compound, symmetry, functional, theoretical min. direct gap [eV]
SrCuCrF6, P21, r²SCAN+U, 1.07